Simulation summary

| formula | space group | theory | result |
|---|---|---|---|
| KTiF2Cl2 | P4/mmm | PET-OMat-S (machine-learned potential) | unit cell volume 130.4 Å³; number of formula units Z 1 |
| In4AlSb5 | Imm2 | PET-OMAD-S (machine-learned potential) | volume of the unit cell 667.9 Å³; number of formula units Z 2 |
| rhombohedral YOF | R-3m | r²SCAN+rVV10 | unit cell volume (hexagonal axes) 233.8 Å³; number of atoms in the cell 18 |
| Na4CaPd15 | P4/mmm | r2SCAN | unit-cell volume 318.0 Å³; number of atoms in the cell 20 |
| K8Ag2MoS8 | P2/c | r2SCAN | conventional cell volume 1288 Å³; number of atoms in the cell 38 |
| Zr2Al | I4/mcm | HISS | unit cell volume 252.8 Å³; number of atoms in the cell 12 |
| Li4BeSe3 | I41/a | HSEsol | volume of the conventional unit cell 545.9 Å³; number of formula units Z 4 |
| Li4In2GaAs | R-3m | AM05 | unit cell volume (hexagonal axes) 414.7 Å³; number of atoms in the cell 24 |
| SbGaTe3 | P2_1/m | r²SCAN+D3(BJ) | unit-cell volume 322.9 Å³; number of atoms in the cell 10 |
| ScOs2 | Fd-3m | MACE-MPA-0 (machine-learned potential) | volume of the unit cell (Z = 8) 404.5 Å³; volume per atom 16.85 Å³ |
| CaNbO4 | P21/c | HSE06 | cell volume V 329.0 Å³; number of formula units Z 4 |
| SrPdSn2 | Cmcm | OFR2 | volume of the unit cell 411.0 Å³; number of formula units Z 4 |